Simulation summary

## 3R-niobium diselenide
r2SCAN+DMFT on the frontier bands at 600 K, paramagnetic results
m*/m_band (DMFT on the frontier bands): 1.2
Sommerfeld coefficient γ per formula unit from DMFT on the frontier bands: 7.6 mJ/(mol K²)
band gap in the paramagnetic state (frontier-band DMFT): 0.0 eV
persistent local magnetic moment along one axis in the paramagnetic state (frontier-band DMFT): 0.3 μB
lab value: NbSe2 (2H, P63/mmc): band gap = 0 eV (a metal, no gap); NbSe2 (P63/mmc): Sommerfeld coefficient = 20.49 mJ/(mol K²)